Calculated properties

According to r2SCAN shifted to the HSE06 gap, Sr2Cu2CoO2S2 (No. 139) has a calculated absorption onset energy minus bandgap of 0.09 eV, an energy at which direct absorption first reaches 10 per micrometre of 3.49 eV, an optical absorption coefficient for vertical transitions at a wavelength of 589 nm of 0.00 per μm and an ideal solar conversion efficiency of a 0.5 micron thick PV cell without phonon-assisted absorption of 8.3 %.
According to r2SCAN+rVV10 shifted to the HSE06 gap, RbPtPaTe3 (No. 63) has a calculated absorption onset energy minus bandgap of 0.24 eV, an energy at which direct absorption first reaches 10 per micrometre of 1.69 eV, an optical absorption coefficient for vertical transitions at a wavelength of 589 nm of 27 per μm and an ideal solar conversion efficiency of a 0.5 micron thick PV cell without phonon-assisted absorption of 25.5 %.
At the r2SCAN shifted to the HSE06 gap level, AgGeO(AsO4) (No. 15) shows a calculated absorption onset energy minus bandgap of 0.76 eV, an energy at which direct absorption first reaches 10 per micrometre of 5.05 eV, an optical absorption coefficient for vertical transitions at a wavelength of 589 nm of 0.00 per μm and an ideal solar conversion efficiency of a 0.5 micron thick PV cell without phonon-assisted absorption of 4.7 %.
According to r2SCAN+rVV10 shifted to the HSE06 gap, TlNpBr6 (No. 148) has a calculated absorption onset energy minus bandgap of 0.27 eV, an energy at which direct absorption first reaches 10 per micrometre of 2.21 eV, an optical absorption coefficient for vertical transitions at a wavelength of 589 nm of 7.6 per μm and an ideal solar conversion efficiency of a 0.5 micron thick PV cell without phonon-assisted absorption of 24.8 %.
At the r2SCAN shifted to the HSE06 gap level, Mg2CoCr3S8 (No. 166) shows a calculated absorption onset energy minus bandgap of 0.41 eV, an energy at which direct absorption first reaches 10 per micrometre of 2.94 eV, an optical absorption coefficient for vertical transitions at a wavelength of 589 nm of 0.00 per μm and an ideal solar conversion efficiency of a 0.5 micron thick PV cell without phonon-assisted absorption of 11.7 %.
According to r2SCAN shifted to the HSE06 gap, Tl2Ni3Se4 (Fmmm) has a calculated absorption onset energy minus bandgap of 0.60 eV, an energy at which direct absorption first reaches 10 per micrometre of 1.70 eV, an optical absorption coefficient for vertical transitions at a wavelength of 589 nm of 27 per μm and an ideal solar conversion efficiency of a 0.5 micron thick PV cell without phonon-assisted absorption of 19.9 %.
According to r2SCAN+rVV10 shifted to the HSE06 gap, Tl3Ge2Cl7 (No. 139) has a calculated absorption onset energy minus bandgap of 0.00 eV, an energy at which direct absorption first reaches 10 per micrometre of 2.47 eV, an optical absorption coefficient for vertical transitions at a wavelength of 589 nm of 6.2 per μm and an ideal solar conversion efficiency of a 0.5 micron thick PV cell without phonon-assisted absorption of 28.7 %.
At the r2SCAN+rVV10 shifted to the HSE06 gap level, ZnIn2SeS3 (No. 10) shows a calculated absorption onset energy minus bandgap of 0.19 eV, an energy at which direct absorption first reaches 10 per micrometre of 3.32 eV, an optical absorption coefficient for vertical transitions at a wavelength of 589 nm of 0.00 per μm and an ideal solar conversion efficiency of a 0.5 micron thick PV cell without phonon-assisted absorption of 15.2 %.